Q: What does HSE06 give for MgCd4S3Se2 (space group R3m)?
A: The unit cell volume (hexagonal axes) is 788.3 Å³, the number of formula units Z is 3 and the volume per atom is 26.28 Å³.